First-principles data

Ga₂Pd₂Ca₃ [#57]; r2SCAN; unit cell volume (28 atoms) 632.0 Å³
SnRh₂Nb [#139]; optPBE-vdW; unit cell volume (Z = 2) 132.5 Å³; volume per atom 16.56 Å³
CaAlSi [P4/nmm]; rev-vdW-DF2; volume of the conventional unit cell 124.8 Å³; number of atoms in the cell 6
Ti3Ru4Si [R-3m]; r2SCAN; unit-cell volume (hexagonal axes) 332.6 Å³; number of formula units Z 3
Cu₃Pd₂Y₂ [#12]; PBEsol; cell volume V (14 atoms) 238.9 Å³
MgZnHfTiN4 [P2/m]; r2SCAN; unit cell volume 83.92 Å³; number of formula units Z 1
Al₅Ba₃ [#166]; r2SCAN; volume of the unit cell (hexagonal axes, 24 atoms) 699.1 Å³
SrPd₂AsBi [#107]; PBEsol; unit-cell volume (10 atoms) 224.1 Å³
Bi2Nb2Te3Se5 [Pm]; LDA; volume of the unit cell 331.5 Å³; number of formula units Z 1
As₅O₆F₃ [#146]; PBE; cell volume V (hexagonal axes) 1148 Å³; number of atoms in the cell 42; volume per atom 27.33 Å³
Be₅NiB₂ [#140]; r2SCAN; unit-cell volume (32 atoms) 263.7 Å³
ReCaBa₂S₆ [#87]; PBEsol; cell volume (Z = 2) 479.3 Å³; volume per atom 23.96 Å³